Simulation summary

At the r²SCAN+U level, HfV3O9 (Cc) (remark: the magnetic order is undecided) shows a net moment of 1.00 μB/formula unit. At the r2SCAN level, monoclinic SbO(PO4) (#15) shows a magnetic moment of 0.00 μB/formula unit. According to HSE06, LiFePO4 (Pnma) has a magnetic moment of 0.00 μB per formula unit. At the r2SCAN level, tetragonal TiVN2 (#141) shows a net magnetisation of 0.00 μB per formula unit. According to r2SCAN, cubic rubidium hexafluorostannate(IV) (Rb2SnF6) (#225) has a net magnetisation of 0.00 μB per formula unit. At the r2SCAN level, trigonal EuZn2Sb2 (#164) shows a magnetic moment per formula unit of 6.98 μB. At the r2SCAN level, Ca5Ga3 (I4/mcm) shows a net moment of 0.00 μB/formula unit. According to r²SCAN+rVV10, rhombohedral Li2Sn3S4 (#166) has a net moment per formula unit of 0.00 μB. According to r2SCAN, rhombohedral LiIn7Nb8F48 (#148) has a net magnetic moment of 0.00 μB per formula unit. At the r²SCAN+rVV10 level, orthorhombic Th5As4Se (#71) shows a total magnetic moment per formula unit of 0.00 μB. At the r²SCAN+rVV10 level, NbI3Br2 (P-1) shows a net magnetic moment of 0.00 μB/formula unit. According to r2SCAN, La2ScMoO6 (P21/c) has a net magnetic moment of 0.00 μB/formula unit. According to r2SCAN, hexagonal ScCo6SiP3 (#187) has a total spin moment per formula unit of 0.00 μB. At the PBEsol+SOC level, rutile nickelous fluoride (#136) shows a net moment of 0.00 μB/formula unit. According to r2SCAN, monoclinic Gd3Na2InS6 (#12) (remark: another spin order may be lower) has a total magnetic moment of 21.0 μB per formula unit. At the r2SCAN level, tetragonal LaPt (#141) shows a total magnetic moment of 0.00 μB/formula unit. According to PBEsol, hexagonal LuSiB (#187) has a total magnetic moment of 0.00 μB/formula unit. According to r2SCAN, rhombohedral Ti3TaS6 (#148) has a magnetic moment per formula unit of 0.00 μB. At the PW91 level, VFeNiSi (I-4m2) shows a net moment of 0.00 μB/formula unit. At the r2SCAN level, monoclinic Li8Zr7N12 (#12) shows a total magnetic moment of 0.00 μB per formula unit. At the r2SCAN level, tetragonal Ca4EuO5 (#139) (remark: the magnetic order is undecided) shows a net magnetisation of 7.0 μB per formula unit. According to r2SCAN, trigonal KBaCaPt (#156) has a total spin moment of 0.00 μB/formula unit. According to r2SCAN, rhombohedral RbFe11O17 (#160) (remark: another spin order may be lower) has a net magnetic moment of 4.96 μB per formula unit. According to r2SCAN, rhombohedral KTa(BO3)2 (#148) has a total spin moment of 0.00 μB per formula unit. At the r²SCAN+rVV10 level, cubic BaGe2Se5 (#227) shows a net magnetic moment of 0.00 μB/formula unit. At the PBE+U level, orthorhombic perovskite lanthanum orthochromite shows a net moment m per formula unit of 0.00 μ_B. According to r2SCAN, monoclinic NaSr3BiSe2 (#5) has a net magnetic moment of 0.00 μB/formula unit. At the r2SCAN level, ZnMnSe2 (I-42d) shows a total magnetic moment per formula unit of 0.00 μB. At the r²SCAN+rVV10 level, tetragonal Ge17Se2 (#115) shows a net magnetic moment of 0.00 μB per formula unit. According to r²SCAN+rVV10, Ca3Sn4Te7 (R-3m) has a magnetic moment per formula unit of 0.00 μB. At the r²SCAN+rVV10 level, monoclinic Eu(OH)Cl·2H2O (#4) (remark: the magnetic order is undecided) shows a net magnetic moment of 7.0 μB per formula unit. At the r²SCAN+D4 level, LiI3 (P42/m) shows a total magnetic moment of 0.00 μB/formula unit.